Computed values

Compound; Theory; Areal energy density of the interface [J/m²]
V/GaN (10-10) stack; r2SCAN; -0.01
C49-TiSi2 on ZnTe(110); r2SCAN; 0.948
HfSi2/H-terminated diamond (001) stack; r2SCAN; 1.75
RhGe/AlGaN2 (10-10) stack; r2SCAN; 2.19
IrGe on Si(111); r2SCAN; -0.135
V2Ga5/AlGaAs2 (110) stack; r2SCAN; 1.13
Sc5Si3 on Si(110), with segregated Cl; r2SCAN; 0.08
ZrIr2/Si (001) stack; r2SCAN; -0.06
Er3Si5 on Si(001), with segregated Ge; r2SCAN; 0.90
RuB2 on AlSb(001); r2SCAN; 1.13
MoNi4/diamond (001) stack; r2SCAN; 2.98
ScIr2 on GaN(10-10); r2SCAN; 0.57
Ga on SiGe(001); r2SCAN; 0.69
ScGe/4H-SiC (0001) stack; r2SCAN; 1.74
Sr on GaP(001); r2SCAN; -2.08
Ho on ZnTe(001); r2SCAN; -1.76